Simulation summary

compound  space group  case  functional  remark  result
Cd4Hg2Se2TeS3  C2  at 2 GPa  PBEsol  -  volume per atom 26.5 Å^3/atom
tetragonal Hf₂Ti₂O  P4/mmm, #123  -  BEEF-vdW  without LO-TO splitting  highest phonon wavenumber at q = 0 (without LO–TO splitting) 464 cm⁻¹
hexagonal antiperovskite Ba₃SbN  -  Tm_Ba  r2SCAN+rVV10 with HSE06 band edges  further charges may be stable; 4f levels left out  donor ionization energy (0/+) 0.01 eV
monoclinic Ti₂Pd₄Au₃  C2/m, #12  -  r2SCAN  -  stiffness matrix element C46 0.5 GPa
tetragonal Ta₂WB₂  P4/mbm, #127  -  r2SCAN  -  bare Drude plasma energy 3.32 eV; minimum Drude plasma frequency over polarization directions 3.07 eV; solar absorptance of an opaque sample 43 %; daylight transmission at 10 nm thickness 21 %; interband ε_2 averaged over 800–2500 nm 42
tetragonal KAuF₄ (potassium tetrafluoroaurate)  I4/mcm, #140  -  HSE06  -  electronic contribution to the dielectric constant 2.21; optical refractive index 1.49; birefringence magnitude 0.045; normal-incidence reflectance below the band gap 0.038; electronic dipole polarizability 7.02 Å³ per formula unit
tetragonal WFe₃Si₂  P4/mmm, #123  -  HSE06  -  electronic DOS in a window of about ±0.4 eV centered on the Fermi energy 0.276 states/eV per atom
cubic TiRuRhAl  F4̄3m, #216  -  HSE06  doubtful: it includes the strain energy of another functional's geometry  formation enthalpy -1.25 eV atom⁻¹
Hf10VSnSb4  I422  -  r2SCAN  -  Sb-site V_zz 14.0 ×10²¹ V/m²; asymmetry parameter η of the Sb EFG tensor 0.66; unsigned quadrupole coupling constant (QCC) of Sb 184 MHz; position of the highest-frequency peak in the antimony NQR spectrum 51.4 MHz
beta-silicon nitride  -  v_Si–C_Si pair  HSE06  C_Si–v_Si can rearrange into a lower defect; another spin is within 0.1 eV  total magnetic moment in charge state 0 2 μB
cubic MoFe₄Ni  F4̄3m, #216  -  r2SCAN  -  C_abs/V of a small sphere in water (400–700 nm) 9.8 μm²/μm³; C_abs/V of a small sphere in water (700–1350 nm) 3.4 μm²/μm³
Mn3B  I-4  -  r2SCAN  -  formation enthalpy -0.15 eV atom⁻¹
monoclinic BiVO₄ (BVO)  C2, #5  -  r2SCAN  -  average Bader volume per Bi atom 20.4 Å^3; average Bader volume per V atom 7.3 Å^3; average Bader volume per O atom 16.2 Å^3
cubic MgHfCo₂  Fm3̄m, #225  -  r2SCAN  -  per-atom electron population of the occupied Hf(5d) states 3.5; centre of gravity of the occupied Hf 5d states with respect to the Fermi energy -2.08 eV; per-atom electron population of the occupied Co(3d) states 7.9; centre of gravity of the occupied Co 3d states with respect to the Fermi energy -1.70 eV
RbTlCl2  P4/mmm  -  r2SCAN+rVV10  -  calculated direct band gap with SOC 2.83 eV
monoclinic C₆H₆F₄N₄O₈  P2₁/c, #14  -  r2SCAN+rVV10 shifted to the HSE06 gap  -  n_∞ 1.59; electronic contribution to the dielectric constant 2.53; optical constant n at 589 nm 1.61; Δn(λ → ∞) 0.182; birefringence Δn at 589 nm 0.193; V_d 46
monoclinic Y₂ScIn₃Te₆  C2/m, #12  -  HSE06 + spin-orbit coupling  -  σ_3/τ (undoped, 300 K) 1.3 ×10¹⁸ per Ω m s; σ_3/τ (undoped, 600 K) 3.4 ×10¹⁸ per Ω m s; σ_3/τ (undoped, 900 K) 5.9 ×10¹⁸ per Ω m s
antiperovskite Li₃HTe  -  -  r2SCAN shifted to the HSE06 gap  -  direct absorption onset at α = 10 μm⁻¹ 4.56 eV; direct optical absorption coefficient α at λ = 589 nm 0.00 per μm; ideal solar cell efficiency η (thickness L = 0.5 μm, direct absorption) 0.0 %
monoclinic Co₃NiB₄  Pm, #6  -  r2SCAN  -  free-carrier plasma frequency 3.33 eV; Fermi velocity v_F (rms) 3.03 ×10⁵ m/s; product of resistivity and mean free path 14.9 ×10⁻¹⁶ Ω m²; minimum plasma frequency 2.81 eV; Drude plasma energy (maximum over directions) 3.71 eV; figure of merit ρλ along the optimal transport axis 12.1 ×10⁻¹⁶ Ω m²
monoclinic K₁₈Pr₁₆Se₃S₃₂  P2, #3  -  r2SCAN+rVV10  -  mass per unit volume 3.62 g/cc; energy relative to competing phases 4 meV atom⁻¹; density of states at the Fermi level 0.00 per eV per atom
monoclinic CeAgIBr₄  C2/m, #12  -  r2SCAN+rVV10  -  Ag-site V_zz 2.34 ×10²¹ V/m²; asymmetry parameter η of the Ag EFG tensor 0.80; Ce-site V_zz -8.36 ×10²¹ V/m²; asymmetry parameter η of the Ce EFG tensor 0.82; I-site V_zz -18.9 ×10²¹ V/m²; asymmetry parameter η of the I EFG tensor 0.21
hexagonal Ca₃(BO₃)P  P6₃/mmc, #194  for T = 300 K  r2SCAN  -  lattice thermal conductivity κ_L in the a direction 3.2 W/(m·K); b-direction phonon thermal conductivity k_ph 3.2 W/(m·K); κ_L along c 3.6 W/(m·K)
tetragonal Ti₆Ga₂C  P4/mmm, #123  -  PET-OMat-S (machine-learned potential)  -  bulk modulus K 127 GPa
Y6AlSi2  Immm  -  r2SCAN  -  stiffness matrix element C11 112 GPa; stiffness matrix element C12 40.9 GPa; stiffness matrix element C13 39.0 GPa; stiffness matrix element C23 44.3 GPa; stiffness matrix element C33 102 GPa
In₀.₇₅Ga₀.₂₅As₀.₁₈₇₅P₀.₈₁₂₅/InGaAs (In content 87.5%) on a (001) InP substrate  -  -  HSE06 + spin-orbit coupling  -  conduction band lineup (In₀.₈₇₅Ga₀.₁₂₅As measured from In₀.₇₅Ga₀.₂₅As₀.₁₈₇₅P₀.₈₁₂₅) -0.428 eV; valence band lineup (In₀.₇₅Ga₀.₂₅As₀.₁₈₇₅P₀.₈₁₂₅ measured from In₀.₈₇₅Ga₀.₁₂₅As) -0.395 eV; calculated energy gap of In₀.₇₅Ga₀.₂₅As₀.₁₈₇₅P₀.₈₁₂₅ 1.193 eV; calculated energy gap of In₀.₈₇₅Ga₀.₁₂₅As 0.369 eV
Cd2TeSe  P-4m2  interstitial Te  r2SCAN+rVV10 with HSE06 band edges  -  PL FWHM (300 K, electron capture, initial charge +1) 0.30 eV
tetragonal Pb₄MgS₃Se₂  I4mm, #107  -  PBEsol  -  effective mass of electrons 0.25 m₀
orthorhombic C₆H₂CaO₄S  Pbcm, #57  -  r2SCAN+rVV10  -  average Bader volume per Ca atom 12.4 Å^3; average Bader volume per H atom 5.7 Å^3; average Bader volume per C atom 8.5 Å^3; average Bader volume per O atom 17.3 Å^3; average Bader volume per S atom 20.3 Å^3
cubic Sc₃Ni₆Al₂  Im3̄m, #229  -  r2SCAN  -  stiffness matrix element C11 189 GPa; stiffness matrix element C12 91.7 GPa; stiffness matrix element C44 89.8 GPa
monoclinic RuPS  P2₁/c, #14  -  r2SCAN + spin-orbit coupling  The undoped crystal's own electrons and holes change the coefficient by 10 μV/K or more up to 10¹⁸ per cm³ at 600 K and up to 10¹⁹ at 900 K, and the second set's often at heavier doping and lower temperature too. Those values hang on the gap, and on giving electrons and holes the same relaxation time. r2SCAN usually makes a gap too narrow. HSE06 gives these bands a gap of 1.23 eV  intrinsic electrical conductivity in the most conductive direction divided by the relaxation time at 600 K 0.022 ×10¹⁸ per Ω m s; intrinsic electrical conductivity in the most conductive direction divided by the relaxation time at 900 K 0.35 ×10¹⁸ per Ω m s; undoped σ/τ along the second-best conducting axis at 600 K 0.0077 ×10¹⁸ per Ω m s; undoped σ/τ along the second-best conducting axis at 900 K 0.16 ×10¹⁸ per Ω m s; σ_3/τ (undoped, 600 K) 0.0074 ×10¹⁸ per Ω m s; σ_3/τ (undoped, 900 K) 0.13 ×10¹⁸ per Ω m s
tetragonal NbNi₁₅Ge₄  P4/mmm, #123  -  r2SCAN  -  density of states at the Fermi energy 0.21 per eV per atom
hexagonal CsVI₃  P6₃/mmc, #194  -  HSE06  -  calculated direct band gap 3.77 eV; calculated band gap with SOC 3.64 eV